Simulation summary

Cu9Ag (Cmmm, No. 65) by GGA-PBEsol → cell volume V (Z = 2) 237.8 Å³
GaFeNiMgO5 (Cm, No. 8) by r2SCAN+U → unit cell volume 186.7 Å³, number of formula units Z 2, volume per atom 10.37 Å³
NbNi (Pm-3m, No. 221) by MACE-MPA-0 (machine-learned potential) → cell volume V (Z = 1) 29.55 Å³
SnBeBaO4 (Cm, No. 8) by HSE06 → conventional cell volume (14 atoms) 223.8 Å³
beta-GaS (P6_3/mmc, No. 194) by r2SCAN+rVV10 → unit cell volume 172.2 Å³, number of atoms in the cell 8
Ge4S6SeTe (R3m, No. 160) by PET-OMat-S (machine-learned potential) → conventional cell volume (hexagonal axes, 36 atoms) 778.0 Å³
IrFe3 (Immm, No. 71) by GGA-PBEsol → conventional cell volume 96.80 Å³, number of atoms in the cell 8
La3Ga5SnO14 (P321) by GGA-PBEsol → cell volume (23 atoms) 303.6 Å³